Formula & Space group & Theory & Result \\
\hline
Sr3Sc4O9 & R3 & MACE-MPA-0 (machine-learned potential) & volume of the conventional unit cell (hexagonal axes) 676.4 Å³; number of formula units Z 3 \\
CdMnI4 & C2/m & r2SCAN+U+rVV10 & volume of the conventional unit cell (12 atoms) 419.6 Å³; volume per atom 34.97 Å³ \\
18R-ZnS & - & r2SCAN & volume of the conventional unit cell (hexagonal axes) 704.6 Å³; number of atoms in the cell 36 \\
BeHg3TeS3 & R3m & SevenNet-0 (machine-learned potential) & volume of the conventional unit cell (hexagonal axes) 610.6 Å³; number of formula units Z 3; volume per atom 25.44 Å³ \\
Ca2Mg10AlGa3 & C2 & HSE06 & volume of the conventional unit cell 751.0 Å³; number of atoms in the cell 32 \\
Sr2CaGa2Ge2 & Immm & r2SCAN & volume of the conventional unit cell 370.4 Å³; number of formula units Z 2 \\
Rb2Co2PaO6 & Cm & r2SCAN+U & volume of the conventional unit cell 386.5 Å³; number of atoms in the cell 22; volume per atom 17.57 Å³ \\
Hf2Pd3Si4 & P-3m1 & r2SCAN & volume of the conventional unit cell 160.9 Å³; number of atoms in the cell 9 \\
NaLi2YP2 & P-3m1 & LDA & volume of the conventional unit cell 99.74 Å³; number of formula units Z 1 \\
HfAsSb & P4/nmm & TM & volume of the conventional unit cell (6 atoms) 127.8 Å³ \\
Be2SiO4 & I-42d & HSEsol & volume of the conventional unit cell (28 atoms) 222.6 Å³ \\
hcp Ca & P63/mmc & OFR2 & volume of the conventional unit cell 82.96 Å³; number of atoms in the cell 2; volume per atom 41.48 Å³ \\
YHSe2 & P2_1/m & vdW-DF2 & volume of the conventional unit cell (Z = 2) 211.5 Å³; volume per atom 26.43 Å³ \\
Ti3V3MoCo & R-3 & r2SCAN+rVV10 & volume of the conventional unit cell (hexagonal axes) 682.0 Å³; number of atoms in the cell 48 \\
LaPaO4 & P4/mmm & HSE06 & volume of the conventional unit cell 82.92 Å³; number of atoms in the cell 6 \\
Cu3Co3Ni4 & P4mm & PBE & volume of the conventional unit cell 111.8 Å³; number of atoms in the cell 10 \\